Calculations on Ho2Sb5 (P21/m) with r2SCAN+rVV10 yield a volume of the conventional unit cell (Z = 4) of 780.6 Å³.

With r2SCAN+rVV10, we obtain for NNb4P3 (Pmm2) a volume of the conventional unit cell of 117.0 Å³ and a number of formula units Z of 1.

Calculations on Zn2Cu (Fd-3m) with PBE yield a volume of the conventional unit cell of 336.0 Å³ and a number of formula units Z of 8.

Calculations on Cu5Al6 (Immm) with HSE06 yield a volume of the conventional unit cell (22 atoms) of 306.5 Å³ and a volume per atom of 13.93 Å³.

Calculations on austenite (Fe) with SevenNet-l3i5 (machine-learned potential) (remark: not the ground state) yield a volume of the conventional unit cell of 42.63 Å³, a number of atoms in the cell of 4 and a volume per atom of 10.66 Å³.

Calculations on AuNiPtZn (F-43m) with PBEsol yield a volume of the conventional unit cell of 221.4 Å³, a number of formula units Z of 4 and a volume per atom of 13.84 Å³.

With r2SCAN, we obtain for BaN8Si6 (Imm2) a volume of the conventional unit cell of 359.1 Å³ and a number of formula units Z of 2.

With vdW-DF3-opt2, we obtain for α-ZrI2 (P21/m) a volume of the conventional unit cell (Z = 4) of 377.5 Å³.

Calculations on As4NaPd6 (P-6m2) with r2SCAN yield a volume of the conventional unit cell of 182.9 Å³ and a number of atoms in the cell of 11.

With PBEsol, we obtain for AlFe3GeSi (P4mm) a volume of the conventional unit cell (6 atoms) of 66.84 Å³.

Calculations on rock-salt ZnO (Fm-3m) with MACE-MPA-0 (machine-learned potential) yield a volume of the conventional unit cell of 81.43 Å³ and a number of atoms in the cell of 8.

With MACE-MPA-0 (machine-learned potential), we obtain for B2FeNi (P21/m) a volume of the conventional unit cell (8 atoms) of 63.12 Å³.

With HSE06, we obtain for NaGaSe2S (Cm) a volume of the conventional unit cell of 240.8 Å³ and a number of atoms in the cell of 10.

Calculations on Hg2SrZnO4 (P2/m) with r2SCAN+D3(BJ) yield a volume of the conventional unit cell (8 atoms) of 130.0 Å³.

Calculations on beta-Co with CHGNet 0.3.0 (machine-learned potential) yield a volume of the conventional unit cell of 43.04 Å³, a number of atoms in the cell of 4 and a volume per atom of 10.76 Å³.

Calculations on CrF6NaSn (P-31c) with r2SCAN+U yield a volume of the conventional unit cell (Z = 2) of 259.4 Å³.

Calculations on ZnIn2Se4 (I-4) with PET-OMAD-S (machine-learned potential) yield a volume of the conventional unit cell of 370.3 Å³ and a number of atoms in the cell of 14.

With vdW-DF-cx, we obtain for bixbyite-type S3Tm2 a volume of the conventional unit cell of 1910 Å³, a number of atoms in the cell of 80 and a volume per atom of 23.88 Å³.

Calculations on CuLiS (Cmcm) with r2SCAN+rVV10 yield a volume of the conventional unit cell (Z = 4) of 182.4 Å³.

With r2SCAN, we obtain for CuGa3Mg2 (Pmm2) a volume of the conventional unit cell (Z = 1) of 102.8 Å³.

Calculations on Ir5Zr3 (Cmmm) with r2SCAN yield a volume of the conventional unit cell (Z = 2) of 266.6 Å³.

With BLYP, we obtain for ordered ZrS1.75Te0.25 (R3m) a volume of the conventional unit cell (hexagonal axes) of 963.1 Å³ and a number of atoms in the cell of 36.

Calculations on C2TaV (R-3m) with PET-OMat-S (machine-learned potential) yield a volume of the conventional unit cell (hexagonal axes) of 122.3 Å³, a number of atoms in the cell of 12 and a volume per atom of 10.19 Å³.

Calculations on AlCTa2 MAX phase (P63/mmc) with r2SCAN yield a volume of the conventional unit cell (8 atoms) of 114.1 Å³.

With r2SCAN, we obtain for MgO5Zn4 (R-3m) a volume of the conventional unit cell (hexagonal axes) of 290.2 Å³ and a number of formula units Z of 3.

Calculations on BrCl5CsIn2Rb (Imm2) with LDA yield a volume of the conventional unit cell of 622.4 Å³ and a number of formula units Z of 2.

With rev-vdW-DF2, we obtain for braunite Mn7O12Si a volume of the conventional unit cell (160 atoms) of 1669 Å³ and a volume per atom of 10.43 Å³.

With PBE, we obtain for Sr3NbTi2O9 (P4/mmm) a volume of the conventional unit cell (Z = 1) of 190.1 Å³ and a volume per atom of 12.67 Å³.

With r2SCAN, we obtain for C4Ta7Zr (P3m1) a volume of the conventional unit cell of 169.9 Å³, a number of atoms in the cell of 12 and a volume per atom of 14.16 Å³.

With r2SCAN, we obtain for BaRbSb (F-43m) a volume of the conventional unit cell of 593.5 Å³ and a number of atoms in the cell of 12.

With r2SCAN, we obtain for Li4O7Os2 (P-1) a volume of the conventional unit cell of 130.9 Å³, a number of formula units Z of 1 and a volume per atom of 10.07 Å³.

With PBEsol, we obtain for InO8SbSi2 (I-4m2) a volume of the conventional unit cell of 258.2 Å³, a number of atoms in the cell of 24 and a volume per atom of 10.76 Å³.